Simulation summary

Compound; Space group; Theory; Result
Ca6GeO8; Fm-3m; r²SCAN shifted to the HSE06 gap; "E_onset (direct absorption, α = 10/μm) 6.14 eV; direct contribution to the absorption coefficient at 589 nm 0.00 per μm; ideal solar conversion efficiency of a 0.5 micron thick PV cell without phonon-assisted absorption 0.0 %"
K3Tl3OsO8; C2/m; r²SCAN shifted to the HSE06 gap; "E_onset (direct absorption, α = 10/μm) 1.41 eV; ideal solar conversion efficiency of a 0.5 micron thick PV cell without phonon-assisted absorption 30.7 %"
Bi12TiO20; I23; r²SCAN shifted to the HSE06 gap; "E_onset (direct absorption, α = 10/μm) 4.09 eV; direct contribution to the absorption coefficient at 589 nm 0.00 per μm; ideal solar conversion efficiency of a 0.5 micron thick PV cell without phonon-assisted absorption 0.0 %"
Sr2RhPaO6; Fm-3m; r²SCAN shifted to the HSE06 gap; "E_onset (direct absorption, α = 10/μm) 4.54 eV; direct contribution to the absorption coefficient at 589 nm 0.00 per μm; ideal solar conversion efficiency of a 0.5 micron thick PV cell without phonon-assisted absorption 0.0 %"
Cs2NaCmBr6; Fm-3m; r²SCAN+rVV10 shifted to the HSE06 gap; "E_onset (direct absorption, α = 10/μm) 6.33 eV; direct contribution to the absorption coefficient at 589 nm 0.00 per μm; ideal solar conversion efficiency of a 0.5 micron thick PV cell without phonon-assisted absorption 0.0 %"